DFT (r2SCAN) run on zinc-blende ZnO finished: unit cell volume = 94.99 Å³, number of atoms in the cell = 8, volume per atom = 11.87 Å³
r²SCAN+U run on NaTiVCl6 (space group C2/c) finished: unit cell volume (36 atoms) = 852.5 Å³, volume per atom = 23.68 Å³
r²SCAN+rVV10 run on orthorhombic Al1 Ba2 Sb1 Te5 (space group Pnma, No. 62) finished: unit cell volume (Z = 4) = 1302 Å³
hybrid DFT (HSE06) run on rhombohedral Ba3 O9 W2 (space group R-3c, No. 167) finished: unit cell volume (hexagonal axes) = 1259 Å³, number of formula units Z = 6, volume per atom = 14.99 Å³
r²SCAN+rVV10 run on 4H-niobium(IV) selenide finished: unit cell volume = 268.9 Å³, number of atoms in the cell = 12, volume per atom = 22.41 Å³
DFT-PBEsol run on hexagonal Ag1 Cu1 Li2 S2 (space group P-6m2, No. 187) finished: unit cell volume = 93.68 Å³, number of formula units Z = 1
DFT (r2SCAN) run on Pu2ZnSi3 (space group Fmmm) finished: unit cell volume (Z = 8) = 940.3 Å³
PBE+D3(BJ) run on ZnCl2 (space group I-42d) finished: unit cell volume = 293.9 Å³, number of formula units Z = 4, volume per atom = 24.49 Å³
PET-OMAD-S+D3(BJ) (machine-learned potential) run on tetragonal ordered AlAs0.4Sb0.6 (space group I-4m2, No. 119) finished: unit cell volume = 514.1 Å³, number of atoms in the cell = 20
DFT-PBEsol run on HgSiN2 (space group R3m) finished: unit cell volume (hexagonal axes, Z = 3) = 148.5 Å³
AM05 run on monoclinic ordered LaAlSe1.5S0.5 (space group Pm, No. 6) finished: unit cell volume (8 atoms) = 181.6 Å³
DFT-PBE run on orthorhombic Al2 As1 Ga1 P2 (space group Imm2, No. 44) finished: unit cell volume = 260.8 Å³, number of formula units Z = 2
hybrid DFT (HSE06) run on CTi2 (space group P-3m1) finished: unit cell volume = 39.29 Å³, number of formula units Z = 1
DFT (r2SCAN) run on trigonal Bi1 Cu2 La1 Se4 (space group P3m1, No. 156) finished: unit cell volume = 200.4 Å³, number of atoms in the cell = 8
r²SCAN+rVV10 run on Nb5WCo4 (space group P4/mmm) finished: unit cell volume (Z = 1) = 144.9 Å³
r²SCAN+rVV10 run on monoclinic Ba2 Cu1 (space group C2/m, No. 12) finished: unit cell volume = 234.5 Å³, number of atoms in the cell = 6